DFT results

HSE06 gives GeNb3C3Sn (Amm2) a conventional cell volume (Z = 2) of 267.1 Å³.

PBEsol gives NiAs-type NbS a conventional cell volume of 60.52 Å³ and a number of formula units Z of 2.

HSE06 predicts that CaS₄Sr (#125) has a conventional cell volume of 269.0 Å³ and a number of formula units Z of 2.

r²SCAN+rVV10 predicts that F₃H₂NZn₂ (#8) has a conventional cell volume of 173.4 Å³ and a number of formula units Z of 2.

SCAN gives Ca₂GaGe (#38) a conventional cell volume (Z = 2) of 202.6 Å³ and a volume per atom of 25.33 Å³.

PBEsol predicts that SnSiO4 (I-4) has a conventional cell volume of 214.5 Å³ and a number of formula units Z of 2.

r²SCAN+rVV10 predicts that SSeSi (#46) has a conventional cell volume of 316.3 Å³ and a number of formula units Z of 4.

PET-OMat-S (machine-learned potential) gives La2Pd2Pt2AgGa3 (I212121) a conventional cell volume (Z = 4) of 808.0 Å³.

r²SCAN gives C₂GeSnTa₄ (#187) a conventional cell volume of 119.4 Å³ and a number of formula units Z of 1.

r²SCAN gives M-carbon (C) a conventional cell volume (16 atoms) of 94.81 Å³.

PBEsol predicts that HfIrGa5 (P4/mmm) has a conventional cell volume of 116.8 Å³, a number of formula units Z of 1 and a volume per atom of 16.69 Å³.

PET-MAD-S 1.6 (machine-learned potential) predicts that GaInO₃ (#148) has a conventional cell volume (hexagonal axes, Z = 6) of 333.8 Å³.

rMS-RPBEl gives SiSn (#187) a conventional cell volume of 110.2 Å³, a number of formula units Z of 2 and a volume per atom of 27.56 Å³.

r²SCAN gives Au (I4/mmm) a conventional cell volume of 35.60 Å³ and a number of atoms in the cell of 2.

r²SCAN+rVV10 predicts that Cl₆Cs₂GdLi (#225) has a conventional cell volume (40 atoms) of 1136 Å³.

PBEsol predicts that shandite-type Ni₃S₂Sn₂ has a conventional cell volume (hexagonal axes, Z = 3) of 331.9 Å³.

PBEsol predicts that WNbC2 (Pmm2) has a conventional cell volume (Z = 1) of 43.19 Å³.

LDA predicts that Be₂Se₅Zn₃ (#160) has a conventional cell volume (hexagonal axes) of 589.5 Å³ and a number of atoms in the cell of 30.

PBE gives Na3TaS4 (P-421c) a conventional cell volume of 380.8 Å³ and a number of atoms in the cell of 16.

r²SCAN predicts that InPt₅ (#12) has a conventional cell volume of 191.0 Å³ and a number of formula units Z of 2.

r²SCAN+D3(BJ) predicts that C₇H₇BrO₄ (#2) has a conventional cell volume (38 atoms) of 395.8 Å³.

r²SCAN predicts that La₂S₂Te (#62) has a conventional cell volume of 560.8 Å³, a number of atoms in the cell of 20 and a volume per atom of 28.04 Å³.

r²SCAN gives ThCr2B6 (Immm) a conventional cell volume of 169.7 Å³ and a number of formula units Z of 2.

optB86b-vdW gives In₃Yb (#221) a conventional cell volume (Z = 1) of 97.40 Å³.

r²SCAN predicts that Al₄Mn₃Si₃ (#229) has a conventional cell volume of 598.4 Å³, a number of atoms in the cell of 40 and a volume per atom of 14.96 Å³.

r²SCAN gives Ga₄Ni₅ (#162) a conventional cell volume (18 atoms) of 211.7 Å³ and a volume per atom of 11.76 Å³.

r²SCAN gives WCoP2 (P63/mmc) a conventional cell volume (Z = 2) of 104.6 Å³.

r²SCAN+U predicts that Mn₂O₆Sn (#136) has a conventional cell volume (Z = 2) of 183.4 Å³.

LDA predicts that F₄HgRb₂ (#139) has a conventional cell volume (14 atoms) of 269.3 Å³ and a volume per atom of 19.24 Å³.

PET-MAD-S 1.6 (machine-learned potential) predicts that CuIn₂S₂Sb (#119) has a conventional cell volume (Z = 2) of 303.8 Å³.

EAM (force field) predicts that TaMo (Cmmm) has a conventional cell volume of 200.6 Å³ and a number of formula units Z of 6.

PBEsol predicts that Al₂BGaIn₄Sb₈ (#8) has a conventional cell volume of 975.8 Å³, a number of atoms in the cell of 32 and a volume per atom of 30.49 Å³.